Computed values

Crystal; Symmetry; System; Method; Remark; Result; experimental value
NaAgIn2Te4; I-4; neutral Na antisite on the Ag site, 32 atoms per supercell; hybrid DFT (HSE06); -; "calculated largest gap near E_F 1.601 eV; calculated HOMO-LUMO energy gap ΔE_HL 1.601 eV"; -
Bi2Si3O9; P6_3/m; Sr atom occupying a Bi lattice site, on 1 of 4 sublattice sites; hybrid DFT (HSE06); -; "calculated largest gap near E_F 3.840 eV; calculated HOMO-LUMO energy gap ΔE_HL 1.077 eV; net spin magnetic moment per cell 1 μB; max. atomic spin moment m_s 0.163 μB"; -
ZnIn2MnO6; R3; -; evGW@r2SCAN; -; "calculated largest gap near E_F 3.972 eV; calculated HOMO-LUMO energy gap ΔE_HL 3.972 eV"; -
Tl2ReCl6; Fm-3m; Zn atom occupying a Tl lattice site, on 1 of 8 sublattice sites; hybrid DFT (HSE06); "not the ground state; doubtful: the cell's symmetry or starting geometry may have kept it from a lower structure"; "calculated largest gap near E_F 1.738 eV; calculated HOMO-LUMO energy gap ΔE_HL 1.738 eV"; -
TiSn3S6Se2; P3m1; -; DFT (LDA); -; "calculated largest gap near E_F 0.262 eV; calculated HOMO-LUMO energy gap ΔE_HL 0.262 eV"; -
SC16 GaAs; Pa-3; Bi atom occupying a Ga lattice site, on 1 of 16 sublattice sites; HISS+SOC; -; "calculated largest gap near E_F 0.619 eV; calculated HOMO-LUMO energy gap ΔE_HL 0.619 eV"; undoped GaAs (zincblende, F-43m): band gap 1.4 eV
ScAu3O6; P-1; -; hybrid DFT (HSE06); -; "calculated largest gap near E_F 2.518 eV; calculated HOMO-LUMO energy gap ΔE_HL 2.518 eV"; -
ordered ZnS0.625Te0.375; Cm; -; DFT-PBEsol; -; "calculated largest gap near E_F 0.795 eV; calculated HOMO-LUMO energy gap ΔE_HL 0.795 eV"; -